DFT results

AlGa5N2Sb4 (space group P3m1); HSE06; volume of the conventional unit cell 274.2 Å³; number of formula units Z 1
FeIn5Rh4 (space group P4/mmm); r2SCAN; volume of the unit cell 165.2 Å³; number of atoms in the cell 10
AgNaPb5 (space group P4/mmm); r2SCAN+rVV10; cell volume (7 atoms) 198.3 Å³
defect chalcopyrite Ga2HgSe4; r2SCAN; unit-cell volume 366.3 Å³; number of formula units Z 2; volume per atom 26.16 Å³
Y2AsSb (space group P4/mmm); MS-B86bl; unit cell volume 109.7 Å³; number of formula units Z 1; volume per atom 27.42 Å³
InSe3 (space group P1); r2SCAN+rVV10; cell volume V 229.8 Å³; number of atoms in the cell 8
H4KP (space group Cmcm); r2SCAN; unit cell volume 408.7 Å³; number of formula units Z 4; volume per atom 17.03 Å³
LaN5NbTi3 (space group Pmmn); r2SCAN; cell volume 226.6 Å³; number of atoms in the cell 20
BiNbO6Pb2 (space group Pmm2); rev-vdW-DF2; unit-cell volume (Z = 1) 169.8 Å³; volume per atom 16.98 Å³
Ba2CoO3 (space group Immm); BEEF-vdW; unit cell volume (Z = 2) 209.1 Å³
Na5Sn2 (space group R-3m); rev-vdW-DF2; cell volume (hexagonal axes, 21 atoms) 568.1 Å³
BaLi2S2 (space group I4/mmm); PBEsol; volume of the unit cell 196.8 Å³; number of atoms in the cell 10